Simulation summary

We ran r2SCAN+rVV10 on bcc lithium (110) grown on antifluorite dirhodium phosphide (111), fit 2 and found that its W_sep is 2.22 J/m^2, its shortest distance across the interface is 2.54 angstrom and its Φ(film) − Φ(substrate) is -1.34 eV.
When orthorhombic molybdenum diphosphide (010) grown on rhombohedral barium hexafluorotitanate (11-20) is calculated with r2SCAN+rVV10 (remark: this method failed a lab check: work of separation), the W_sep is 0.217 J/m^2.